Computed values

We ran GGA-PBEsol on SrCaScTcO6 [F-43m, cubic] and found that its conventional cell volume is 493.8 Å³ and its number of formula units Z is 4.

We ran r²SCAN on Y2Ir2Cd [Immm, orthorhombic] and found that its conventional cell volume (Z = 2) is 213.7 Å³.

When ScFeCo [Cmcm, orthorhombic] is calculated with GGA-PBE, the conventional cell volume is 336.5 Å³ and the number of atoms in the cell is 24.

When RbTlCdSe3 [Cmcm, orthorhombic] is calculated with r²SCAN+rVV10, the conventional cell volume is 707.5 Å³, the number of atoms in the cell is 24 and the volume per atom is 29.48 Å³.

When MgAuSb [F-43m, cubic] is calculated with r²SCAN+D3(BJ), the conventional cell volume (Z = 4) is 266.8 Å³ and the volume per atom is 22.23 Å³.

We ran PBE+D3 on rock-salt NaBr [Fm-3m] and found that its conventional cell volume is 212.8 Å³ and its number of formula units Z is 4.

When Y2PtO2 [I4/mmm] is calculated with GGA-PBEsol, the conventional cell volume (Z = 2) is 167.3 Å³.

When PtPdSi2 [Pmn21, orthorhombic] is calculated with GGA-PBEsol, the conventional cell volume (Z = 2) is 117.6 Å³.